First-principles data

At the r2SCAN level, WSiC2 in P63mc shows a ρ<sub>calc</sub> of 8.417 g cm⁻³, a mean nearest-neighbour (NN) spacing of 1.931 Å, a unit cell dimension a of 3.097 Å, a length of lattice vector c of 11.21 Å and an average distance from the W site to its 4 nearest neighbors of 2.053 Å.
According to r2SCAN+rVV10, Cs<sub>2</sub>LiP in P6<sub>3</sub>/mmc has a ρ<sub>calc</sub> of 3.49 g cm⁻³, a decomposition energy (negative if stable) of 93 meV per atom and a cohesive energy of 2.11 eV per atom.